Computed values

According to r2SCAN meta-GGA, the (100) surface of Nb3Te [Pm-3n] (ending in half a plane of Nb over Nb2Te) has a specific surface energy of 1.90 J/m². At the r2SCAN+rVV10 level, the (10-14) surface of As2TeSe2 [R-3m] shows a specific surface energy of 0.29 J/m².